Simulation summary

Compound, Space group, Theory, Remark, Result
TiLaGe3, "P63/mmc, No. 194", HSE06 + SOC, -, undoped Seebeck coefficient (300 K) -10 μV/K; undoped Seebeck coefficient (600 K) -14 μV/K; undoped Seebeck coefficient (900 K) -16 μV/K
Ba3In2O5Te, P4/mmm, HSE06 + SOC, -, undoped Seebeck coefficient (300 K) -362 μV/K; undoped Seebeck coefficient (600 K) -216 μV/K; undoped Seebeck coefficient (900 K) -161 μV/K
InBiSeS2, "P21/m, No. 11", HSE06 + SOC, -, "undoped Seebeck coefficient (best conducting, 900 K) -463 μV/K"
CdSnSbP, I212121, r2SCAN + SOC, "The undoped crystal's own electrons and holes change the coefficient by 10 μV/K or more up to 10¹⁸ per cm³ at 300 K, up to 10¹⁹ at 600 K and up to 10²⁰ at 900 K, and the second set's often at heavier doping and lower temperature too. Those values, of which some even have their sign reversed, hang on the gap, and on giving electrons and holes the same relaxation time. r2SCAN usually makes a gap too narrow. HSE06 gives these bands a gap of 0.28 eV", undoped Seebeck coefficient (300 K) -75 μV/K; undoped Seebeck coefficient (600 K) -65 μV/K; undoped Seebeck coefficient (900 K) -72 μV/K
Zn2HgS3, "Fdd2, No. 43", r2SCAN + SOC, -, undoped Seebeck coefficient (900 K) -519 μV/K
Ag2BaSiTe3Se, "P1, No. 1", r2SCAN + SOC, "The undoped crystal's own electrons and holes change the coefficient by 10 μV/K or more up to 10¹⁹ per cm³ at 600 K and up to 10¹⁹ at 900 K, and the second set's often at heavier doping and lower temperature too. Those values hang on the gap, and on giving electrons and holes the same relaxation time. r2SCAN usually makes a gap too narrow. HSE06 gives these bands a gap of 0.55 eV", "undoped Seebeck coefficient (third, 300 K) -34 μV/K; undoped Seebeck coefficient (third, 600 K) -29 μV/K; undoped Seebeck coefficient (third, 900 K) -23 μV/K"
AuPrGe, "P63mc, No. 186", r2SCAN + SOC, "The undoped crystal's own electrons and holes change the coefficient by 10 μV/K or more up to 10²¹ per cm³ at 300 K, up to 10²¹ at 600 K and up to 10²¹ at 900 K, and the second set's often at heavier doping and lower temperature too. Those values, of which some even have their sign reversed, hang on the overlap, and on giving electrons and holes the same relaxation time. r2SCAN can close a real gap. In the DFT code and without spin-orbit coupling, HSE06 gives these bands no gap", undoped Seebeck coefficient (300 K) -7 μV/K; undoped Seebeck coefficient (600 K) -12 μV/K; undoped Seebeck coefficient (900 K) -14 μV/K